{"compound": "Sc2BiTe", "space_group": "C2/m", "method": "r²SCAN", "conventional cell volume [Å³]": 210.8, "number of formula units Z": 2, "volume per atom [Å³]": 26.35}
{"compound": "trigonal SnPtS2Se2", "space_group": "P-3m1", "method": "r2SCAN+rVV10", "conventional cell volume (Z = 1) [Å³]": 135.7}
{"compound": "cubic Ni2TiSn", "space_group": "Fm-3m", "method": "r²SCAN", "conventional cell volume (Z = 4) [Å³]": 224.3, "volume per atom [Å³]": 14.02}
{"compound": "hexagonal Ti3IrAgIn3", "space_group": "P-6", "method": "HSE", "conventional cell volume [Å³]": 147.6, "number of atoms in the cell": 8}
{"compound": "RuRh2Pd5", "space_group": "P4/mmm", "method": "GGA-PBE", "conventional cell volume [Å³]": 118.3, "number of atoms in the cell": 8}
{"compound": "cubic lithium sulphide", "method": "MS2", "conventional cell volume (Z = 4) [Å³]": 182.9, "volume per atom [Å³]": 15.24}
{"compound": "tetragonal Mg3TiRh4", "space_group": "P4/mmm", "method": "PET-OMat-S (machine-learned potential)", "conventional cell volume [Å³]": 119.9, "number of atoms in the cell": 8}
{"compound": "Ba2TiPbO6", "space_group": "Fm-3m", "method": "GGA-PBEsol", "conventional cell volume [Å³]": 562.9, "number of formula units Z": 4}
{"compound": "orthorhombic Ir5Pt", "space_group": "Cmmm", "method": "r²SCAN", "conventional cell volume (Z = 2) [Å³]": 173.6}
{"compound": "triclinic NaMoO2", "space_group": "P-1", "method": "HSE", "conventional cell volume (16 atoms) [Å³]": 167.4}
{"compound": "tetragonal Zn8In", "space_group": "I4/mmm", "method": "PET-OMat-S (machine-learned potential)", "conventional cell volume (Z = 2) [Å³]": 295.5}
{"compound": "sulvanite-type Cu3NbTe4", "method": "r2SCAN+D4", "conventional cell volume (8 atoms) [Å³]": 207.5, "volume per atom [Å³]": 25.94}
{"compound": "monoclinic In6Sn", "space_group": "C2/m", "method": "GGA-PBEsol", "conventional cell volume [Å³]": 360.6, "number of formula units Z": 2}
{"compound": "hexagonal Zr3Ta2Ga3", "space_group": "P63/mcm", "method": "r²SCAN", "conventional cell volume (16 atoms) [Å³]": 300.2}
{"compound": "tetragonal Cs2LiBiCl6", "space_group": "P4/mmm", "method": "GGA-PBEsol", "conventional cell volume (Z = 1) [Å³]": 308.9}
{"compound": "orthorhombic Ti2V2C3N", "space_group": "Cmmm", "method": "PET-MAD-S 1.6 (machine-learned potential)", "conventional cell volume [Å³]": 152.6, "number of atoms in the cell": 16, "volume per atom [Å³]": 9.539}
{"compound": "orthorhombic ZrTeO4F2", "space_group": "Pmmm", "method": "PET-OMAD-S (machine-learned potential)", "conventional cell volume [Å³]": 133.4, "number of atoms in the cell": 8}
{"compound": "Nb3C2", "space_group": "P63/mmc", "method": "GGA-PBEsol", "conventional cell volume (Z = 2) [Å³]": 131.0, "volume per atom [Å³]": 13.10}
{"compound": "cubic Mg3AsCl3", "space_group": "Pm-3m", "method": "LDA", "conventional cell volume (Z = 1) [Å³]": 140.5}
{"compound": "triclinic W12TaMo", "space_group": "P-1", "method": "PET-OMat-S (machine-learned potential)", "conventional cell volume (Z = 1) [Å³]": 227.7, "volume per atom [Å³]": 16.26}
{"compound": "tetragonal Al3As2Sb", "space_group": "I-4m2", "method": "PET-OMat-S (machine-learned potential)", "conventional cell volume [Å³]": 307.9, "number of atoms in the cell": 12}
{"compound": "monoclinic CuInMo2O8", "space_group": "C2/m", "method": "r²SCAN", "conventional cell volume (24 atoms) [Å³]": 381.6}
{"compound": "triclinic Tl2FeSbO6", "space_group": "P1", "method": "r2SCAN+U", "conventional cell volume [Å³]": 129.0, "number of formula units Z": 1, "volume per atom [Å³]": 12.90}
{"compound": "rhombohedral Ni4Ga3Te", "space_group": "R3m", "method": "r²SCAN", "conventional cell volume (hexagonal axes) [Å³]": 344.9, "number of formula units Z": 3}